DFT-PBE predicts that the Ce-Zr-Os compound CeZrOs₄ in P3̄m1 has a unit cell volume (Z = 2) of 212.6 Å³. DFT-HSE06 predicts that the Ni-Co-Al compound NiCo₂Al₃ in P4/mmm has a unit-cell volume of 68.08 Å³ and a number of formula units Z of 1. SevenNet-l3i5 (machine-learned potential) gives CsAgC₂ (cesium silver carbide) in P4/mmm a cell volume of 125.9 Å³, a number of atoms in the cell of 4 and a volume per atom of 31.48 Å³. DFT-HSE06 gives SnGe₉ (tin germanide) in I4̄ a unit cell volume of 480.4 Å³ and a number of formula units Z of 2. DFT-r2SCAN gives EuYbAs (europium ytterbium arsenide) in I4/mmm a conventional cell volume (12 atoms) of 326.5 Å³ and a volume per atom of 27.21 Å³. DFT-PBEsol gives ScP₂O₆F in I4̄2d a cell volume of 542.4 Å³ and a number of atoms in the cell of 40. r²SCAN+rVV10 predicts that PtSeS in P3m1 has a conventional cell volume (3 atoms) of 59.46 Å³. DFT-PBEsol gives PdRu₇Ge₄ (palladium ruthenium germanide) in P3̄m1 a volume of the conventional unit cell (12 atoms) of 164.4 Å³ and a volume per atom of 13.70 Å³.